{"formula": "ordered AlP0.8As0.2", "sg": "I-4m2", "case": "under uniaxial strain of -1.2% in the [100] direction", "xc": "r2SCAN", "cell length c [angstrom]": 27.71, "density [g cm⁻³]": 2.663, "mean nearest-neighbour distance [angstrom]": 2.373, "shortest As nearest-neighbour distance [angstrom]": 2.424, "distance from arsenic to the furthest atom in its first coordination sphere [angstrom]": 2.431, "⟨ε_⊥⟩ [%]": 0.294}
{"formula": "B7N4P3", "sg": "I-4m2", "case": "under uniaxial strain of +2% in the [100] direction", "xc": "HSE06", "cell length c [angstrom]": 27.86, "density [g cm⁻³]": 3.269, "mean nearest-neighbour distance [angstrom]": 1.724, "shortest B nearest-neighbour distance [angstrom]": 1.645, "distance from boron to the furthest atom in its first coordination sphere [angstrom]": 1.861, "⟨ε_⊥⟩ [%]": -0.278}
{"formula": "Hg4SSeTe2", "sg": "I-4", "case": "under biaxial strain of +0.8% in the (100) plane", "xc": "r2SCAN", "cell length c [angstrom]": 12.72, "density [g cm⁻³]": 7.664, "mean nearest-neighbour distance [angstrom]": 2.670, "shortest Hg nearest-neighbour distance [angstrom]": 2.598, "distance from mercury to the furthest atom in its first coordination sphere [angstrom]": 2.845, "out-of-plane strain normal to (100) [%]": -1.177}
{"formula": "B2NP", "sg": "R3m", "case": "under biaxial strain of +4.5% in the (10-10) plane", "xc": "HSE06", "cell length c [angstrom]": 15.03, "density [g cm⁻³]": 2.958, "mean nearest-neighbour distance [angstrom]": 1.695, "shortest B nearest-neighbour distance [angstrom]": 1.624, "distance from boron to the furthest atom in its first coordination sphere [angstrom]": 2.059, "out-of-plane strain normal to (10-10) [%]": -1.297}
{"formula": "BiNi2GaO6", "sg": "R3", "case": "under biaxial strain of -3.6% in the (11-20) plane", "xc": "HSE06", "cell length c [angstrom]": 13.47, "density [g cm⁻³]": 8.021, "mean nearest-neighbour distance [angstrom]": 1.916, "shortest Ni nearest-neighbour distance [angstrom]": 1.817, "distance from nickel to the furthest atom in its first coordination sphere [angstrom]": 2.167, "out-of-plane strain normal to (11-20) [%]": 3.086}
{"formula": "Rb2CuAuO4", "sg": "Amm2", "xc": "HSE06", "cell length c [angstrom]": 12.08, "density [g cm⁻³]": 4.895, "mean nearest-neighbour distance [angstrom]": 2.092}
{"formula": "Pt3Te2", "sg": "R32", "case": "under biaxial strain of +0.75% in the (11-20) plane", "xc": "r2SCAN", "cell length c [angstrom]": 8.138, "density [g cm⁻³]": 13.02, "mean nearest-neighbour distance [angstrom]": 2.654, "shortest Te nearest-neighbour distance [angstrom]": 2.654, "distance from tellurium to the furthest atom in its first coordination sphere [angstrom]": 2.730, "out-of-plane strain normal to (11-20) [%]": -0.757}
{"formula": "Hf3PdCu2Zn3", "sg": "P-62m", "xc": "PBEsol", "remark": "doubtful", "cell length c [angstrom]": 3.174}